{"compound": "ordered MgS₀.₅Se₀.₅", "space_group": "#115", "method": "r2SCAN", "E − E(R3̄m) [meV per atom]": 4.53}